Calculated properties

When hexagonal CuRhO<sub>2</sub> [P6<sub>3</sub>/mmc] is calculated with Boltzmann equation in r2SCAN+U, the relative contribution of phonon coherences to the lattice thermal conductivity at 300 K (BTE, r2SCAN+U) is 1.48 %, the ratio of κ<sub>ph</sub> along the most conductive direction to that along the least conductive (300 K, Boltzmann equation, r²SCAN+U) is 1.19, the lowest directional κ<sub>L</sub> at 300 K (r2SCAN+U, phonon BTE) is 64.07 W/m-K, the r2SCAN+U BTE mode-averaged phonon linewidth normalized by frequency at 300 K is 0.58 % and the average κ<sub>lat</sub> (r2SCAN+U, 300 K) is 72.2 W/m-K.
We ran HSE on Ag2MgGeTe4 [Pc] and found that its calculated minimum direct band gap is 1.27 eV.